{"compound": "In7GaO12", "space_group": "C2/c", "system": "O_{i}", "method": "r²SCAN with HSE06 band edges", "remark": "further charges may be stable", "transition level ε(2+/+) measured from the VBM [eV]": 0.51, "transition level ε(2+/+) measured down from the CBM [eV]": 2.15, "transition level ε(+/0) measured from the VBM [eV]": 0.86, "transition level ε(+/0) measured down from the CBM [eV]": 1.79, "transition level ε(0/2-) measured from the VBM [eV]": 2.37, "transition level ε(0/2-) measured down from the CBM [eV]": 0.28}
{"compound": "Au2SnO4", "space_group": "I-4m2", "method": "r²SCAN+rVV10", "ρ [g/cm^3]": 8.24, "decomposition energy ΔE_d (compound minus competing phases) [meV per atom]": 261, "cohesive energy [eV atom⁻¹]": 3.87}
{"compound": "Na2Tl7", "space_group": "P-31m", "method": "r2SCAN", "R at λ = 450 nm [%]": 75, "R at λ = 550 nm [%]": 78, "R at λ = 633 nm [%]": 78, "R at λ = 650 nm [%]": 78}
{"compound": "MnU2N3", "space_group": "Immm", "method": "r2SCAN", "calculated E_gap with SO coupling [eV]": 0.00}
{"compound": "Hf5Fe4Ni", "space_group": "P4/mmm", "method": "r2SCAN", "EFG tensor eigenvalue V_zz for Ni [×10²¹ V/m²]": 0.92, "η of the EFG at Ni": 0.19, "magnitude of the Ni quadrupole coupling constant [MHz]": 3.61, "highest Ni NQR frequency [MHz]": 1.81}
{"compound": "LaInS3", "space_group": "P21/m", "system": "at 600 K", "method": "r²SCAN+rVV10", "median group velocity of heat-carrying phonons along the direction of highest thermal conductivity [km s⁻¹]": 2.1, "median phonon scattering time for heat-carrying modes in the direction of best heat conduction [ps]": 7.1}
{"compound": "Ni4B3/Cd2SeTe (001)", "method": "r2SCAN", "interfacial energy per unit area (γ_int) [J/m2]": 1.53}
{"compound": "Cs2B2S7", "space_group": "C2/c", "method": "r²SCAN+rVV10", "energy separation between the two highest valence bands [eV]": 0.00}
{"compound": "ZnNiSnO4", "space_group": "Imma", "method": "HSE06", "calculated E_g^dir [eV]": 2.61, "calculated E_gap with SO coupling [eV]": 2.61}
{"compound": "Rb2Se2", "space_group": "P-62m", "system": "As_{Se}, 4h position, fractional coordinates 1/3, 2/3, 0.2", "method": "DD-RSH-CAM", "transition level ε(+/0) measured from the VBM [eV]": 1.37, "transition level ε(+/0) measured down from the CBM [eV]": 1.85, "transition level ε(0/-) measured from the VBM [eV]": 2.95, "transition level ε(0/-) measured down from the CBM [eV]": 0.28}
{"compound": "Pd2In", "space_group": "Pnma", "method": "r2SCAN", "average Bader charge of Pd [e]": -0.38, "average Bader charge of In [e]": 0.76}
{"compound": "face-centered cubic Al (110)/tetragonal AgTcO4 (112) interface", "method": "r²SCAN+rVV10 with HSE06 band edges", "remark": "this method failed a lab check: a barrier's change between two metals on one substrate", "electron injection barrier [eV]": 0.183, "hole injection barrier [eV]": 2.33}
{"compound": "Mg2HgZnSe4", "space_group": "P3m1", "method": "PBEsol", "elastic tensor component C13 [GPa]": 36.45, "elastic tensor component C33 [GPa]": 86.40, "elastic tensor component C44 [GPa]": 13.72, "polycrystalline Poisson's ratio ν (Hill average)": 0.356, "isotropic aggregate V_P [km s⁻¹]": 3.800, "S-wave velocity of the polycrystalline material [km s⁻¹]": 1.796}
{"compound": "AgInSeTe", "space_group": "R3m", "method": "MS-PBEl", "mean density of states in a window of roughly ±0.4 eV centred on E_F [states/eV per atom]": 0.269}
{"compound": "TaIr/AlGaAs2 (001)", "method": "r²SCAN with HSE06 band edges", "remark": "this method failed its lab check", "electron injection barrier [eV]": 0.68, "hole injection barrier [eV]": 1.06}
{"compound": "Ca2MgWO6", "space_group": "P21/c", "system": "F on O's site, site 4e at 0.26 0.72 0.45", "method": "r²SCAN with HSE06 band edges", "remark": "further charges may be stable", "ZPL energy for hole capture by the 0 charge state [eV]": 3.79, "relaxation energy for hole capture in charge state 0 [eV]": 1.09, "avg. phonon energy (h⁺ capture at q = 0) [meV]": 78, "Huang–Rhys factor (lower bound) for hole capture in the 0 charge state": 14.1, "classical energy barrier for hole capture by multiphonon emission at charge 0 [eV]": 1.67, "peak photon energy emitted if hole capture by the 0 charge state is radiative [eV]": 2.70}
{"compound": "CaAgScF6", "space_group": "P42nm", "system": "free carriers (electrons)", "method": "HSE06+SOC", "max. power factor/τ (T = 600 K) [×10¹⁰ W/(m K² s)]": 9.4, "max. power factor/τ (T = 900 K) [×10¹⁰ W/(m K² s)]": 17}
{"compound": "Y4BTe3", "space_group": "Cmmm", "method": "r²SCAN+rVV10", "plasma frequency [eV]": 2.99, "rms Fermi velocity ⟨v_F²⟩^(1/2) [×10⁵ m/s]": 5.69, "interconnect figure of merit ρλ [×10⁻¹⁶ Ω m²]": 32.3, "minimum plasma frequency [eV]": 2.46, "Drude plasma energy (maximum over directions) [eV]": 3.38, "resistivity–mean free path product along the best axis [×10⁻¹⁶ Ω m²]": 27.2}
{"compound": "KH4Cl5", "space_group": "I41/a", "method": "r2SCAN", "valence-band hole effective mass within the ab plane [m_0]": 4.7, "c-axis hole effective mass [m_0]": 16}
{"compound": "MnNi3", "space_group": "C2/m", "method": "r²SCAN+SOC", "spin-only saturation magnetization μ₀M_s [T]": 1.48, "lab value": "MnNi3 (Pm-3m): saturation magnetisation 1.09 T (0 K, atomically ordered, absolute saturation)"}
{"compound": "NiPd6Sb2", "space_group": "R-3m", "method": "r2SCAN", "magnitude of the Ni spin magnetic moment with spin-orbit coupling [μB]": 0.00}
{"compound": "CaAu5In", "space_group": "I-4m2", "method": "r2SCAN", "ρλ product along the least favorable axis [×10⁻¹⁶ Ω m²]": 20.0}
{"compound": "Ag6SiO4(SeO4)", "space_group": "I41/amd", "system": "Pr on Ag's site, site 8e at 0 0.25 0.11, in equilibrium with the phases into which the crystal would decompose", "method": "r²SCAN with HSE06 band edges", "remark": "further charges may be stable", "charge-state +2 formation energy (E_F at the VB maximum) [eV]": 1.90}
{"compound": "Ba3SmRhO6", "space_group": "R-3c", "method": "r2SCAN", "energy separation between the two highest valence bands [eV]": 0.00}
{"compound": "ScCu2Zn2Ga2", "space_group": "C2/m", "method": "r2SCAN", "average volume per atom [Å³ per atom]": 15.1}
{"compound": "tricalcium tungstate", "space_group": "P21/c", "system": "V_{O}, Wyckoff position 4e at (0.17, 0.18, 0.45)", "method": "r²SCAN with HSE06 band edges", "remark": "further charges may be stable", "ZPL energy for hole capture by the +1 charge state [eV]": 3.78, "avg. phonon energy (h⁺ capture at q = +1) [meV]": 47}
{"compound": "La3CuGe", "space_group": "C2/m", "method": "r2SCAN", "total magnetic moment per atom [μ_B/atom]": 0.25}
{"compound": "VAlO3", "space_group": "R-3", "method": "r2SCAN", "min. optical phonon freq. at Γ (imag. as negative) [1/cm]": 245.2}
{"compound": "Ta5Mo2C5", "space_group": "I4/mmm", "method": "r2SCAN", "E_form [eV atom⁻¹]": -0.59}
{"compound": "SrMg5Si2", "space_group": "Immm", "method": "r2SCAN", "Im ε_inter at ħω = 3 eV": 20, "Im ε_inter at ħω = 5 eV": 3.7}
{"compound": "La11Mn3C18(01-12) surface", "space_group": "R-3", "system": "terminated by LaC (out of La2C3) over LaC, C, LaC2 (out of La2C3) and C, from the bulk band edges", "method": "HSE06", "E_vac − E_VBM [eV]": 2.77}
{"compound": "ZrCrSi2", "space_group": "Immm", "method": "r2SCAN", "total magnetic moment per atom [μ_B/atom]": 0.00}